C<sub>2</sub>CsPdRb [P3m1, #156]
functional: PBEsol
cell volume V: 135.9 Å³
number of formula units Z: 1
volume per atom: 27.19 Å³

cubic LaO<sub>3</sub>Ti [Pm-3m, #221]
functional: PBEsol
cell volume V: 59.87 Å³
number of atoms in the cell: 5